When Ga2NiSc [Cmcm, #63] is calculated with r²SCAN, the nearest neighbours (Ni–Ga) is 2.43 Å and the nearest neighbours (Sc–Ni) is 2.68 Å.
When FrIrO6Te [Imma, #74] is calculated with r²SCAN, the nearest neighbours (Ir–O) is 1.91 Å, the nearest neighbours (Te–O) is 1.93 Å and the nearest neighbours (Fr–O) is 3.08 Å.
We ran r2SCAN+rVV10 on C16H14O5 [P2_1, #4] and found that its nearest neighbours (H–O) is 0.98 Å, its nearest neighbours (C–H) is 1.08 Å, its nearest neighbours (C–O) is 1.21 Å and its nearest neighbours (C–C) is 1.39 Å.
When Gd2InPd2 [P4/mbm, #127] is calculated with r²SCAN, the nearest neighbours (Pd–Pd) is 2.79 Å, the nearest neighbours (Gd–Pd) is 2.86 Å and the nearest neighbours (Pd–In) is 3.04 Å.
We ran r2SCAN+U on Co3CrCs2F12 [R-3m, #166] and found that its nearest neighbours (Cr–F) is 1.91 Å, its nearest neighbours (Co–F) is 1.97 Å and its nearest neighbours (Cs–F) is 3.15 Å.
When Er6Mn23 [Fm-3m, #225] is calculated with r²SCAN, the nearest neighbours (Mn–Mn) is 2.59 Å and the nearest neighbours (Er–Mn) is 3.09 Å.
We ran r²SCAN on BiOSc4Sn [Cmcm, #63] and found that its nearest neighbours (Sc–O) is 2.13 Å, its nearest neighbours (Sc–Sn) is 2.94 Å and its nearest neighbours (Sc–Bi) is 3.03 Å.
When Al3Ba3Si2 [Cmcm, #63] is calculated with r²SCAN, the nearest neighbours (Al–Si) is 2.53 Å, the nearest neighbours (Ba–Al) is 3.37 Å and the nearest neighbours (Ba–Si) is 3.41 Å.
When Mo3Cr5 [Cmmm] is calculated with r²SCAN, the nearest neighbours (Mo–Cr) is 2.58 Å and the nearest neighbours (Cr–Cr) is 2.61 Å.
When Ca2InO8Rh3 [R3m, #160] is calculated with r²SCAN, the nearest neighbours (Rh–O) is 2.02 Å, the nearest neighbours (In–O) is 2.06 Å and the nearest neighbours (Ca–O) is 2.16 Å.
When Mn3O8Ti [P6_3mc, #186] is calculated with r2SCAN+U, the nearest neighbours (Mn–O) is 1.88 Å and the nearest neighbours (Ti–O) is 1.90 Å.
When AgInMg14 [P4/mmm, #123] is calculated with r²SCAN, the nearest neighbours (Mg–Ag) is 3.03 Å, the nearest neighbours (Mg–Mg) is 3.06 Å and the nearest neighbours (Mg–In) is 3.09 Å.